DFT results

## hafnium sulfide Hf2S in P6_3/mmc
DFT-PBE results
conventional cell volume: 117.3 Å³
number of atoms in the cell: 6

## rhenium ruthenium osmium boride ReRuOsB6 in Amm2
DFT-r2SCAN results
unit cell volume (Z = 4): 322.9 Å³

## TlCa2SbTe4 in Cmmm
r2SCAN+rVV10 results
cell volume V (Z = 2): 522.4 Å³

## copper zirconium antimonide CuZr2Sb3 in P-4m2
DFT-PBEsol results
cell volume V (Z = 1): 128.7 Å³
volume per atom: 21.44 Å³

## Sc-W-Mo compound ScWMo4 in C2/m
DFT-PBEsol results
cell volume V: 191.0 Å³
number of atoms in the cell: 12
volume per atom: 15.92 Å³

## calcium copper nickel oxide Ca2CuNiO6 in P4/mmm
PET-OMat-S (machine-learned potential) results
volume of the conventional unit cell (10 atoms): 110.8 Å³

## Sr-Ca-Mg compound Sr3CaMg in C2/m
DFT-r2SCAN results
cell volume (20 atoms): 921.8 Å³
volume per atom: 46.09 Å³

## Pd-Fe-Co-Ni compound PdFe4Co4Ni in P4mm
SevenNet-l3i5 (machine-learned potential) results
conventional cell volume (10 atoms): 120.2 Å³

## stishovite (SiO2) in P42/mnm
rSCAN results
volume of the conventional unit cell: 46.58 Å³
number of formula units Z: 2
volume per atom: 7.764 Å³

## TaW2N3 in Cm
DFT-PBEsol results
volume of the unit cell: 122.9 Å³
number of formula units Z: 2

## CuO in R3m
PBEsol+D3(BJ) results
volume of the unit cell (hexagonal axes, Z = 9): 193.8 Å³
volume per atom: 10.77 Å³

## potassium lithium europium fluoride K5Li2EuF10 in Pnma
DFT-r2SCAN results
cell volume V (72 atoms): 1074 Å³

## gold bismuth oxide AuBiO2 in P6_3/mmc
optB88-vdW results
unit cell volume: 153.4 Å³
number of atoms in the cell: 8

## Ti2Pt2NiCuAl2 in P-4m2
optB86b-vdW results
volume of the conventional unit cell (8 atoms): 113.4 Å³

## palladium platinum hydride PdPtH6 in R-3
DFT-r2SCAN results
unit-cell volume (hexagonal axes, 24 atoms): 204.8 Å³
volume per atom: 8.534 Å³

## lead scandium bismuth oxide Pb2ScBiO6 in Fm-3m
LAK results
unit cell volume (40 atoms): 586.2 Å³

## strontium aluminum oxide Sr3Al2O6 in R3
DFT-r2SCAN results
volume of the unit cell (hexagonal axes, 99 atoms): 1525 Å³

## NaBe2BO4 in I-42m
DFT-r2SCAN results
unit cell volume (Z = 2): 121.8 Å³
volume per atom: 7.610 Å³

## Hf3TiN4 in R-3m
DFT-r2SCAN results
unit-cell volume (hexagonal axes): 266.4 Å³
number of formula units Z: 3

## Y2Ge2Te5 in P-3m1
r2SCAN+D4 results
cell volume (Z = 1): 281.2 Å³

## barium platinum arsenide BaPtAs in P2_13
DFT-r2SCAN results
unit cell volume: 309.1 Å³
number of atoms in the cell: 12

## CaMn2Sb2 in P21/m
PET-OMat-S (machine-learned potential) results
remark: doubtful: it relaxed to a cell whose proportions differ from the given one's by over 8%
conventional cell volume (Z = 2): 227.8 Å³

## U(OH)3Cl in R3m
r2SCAN+rVV10 results
cell volume V (hexagonal axes, 24 atoms): 276.5 Å³
volume per atom: 11.52 Å³

## LiI in P63mc
DFT-r2SCAN results
unit cell volume (4 atoms): 133.3 Å³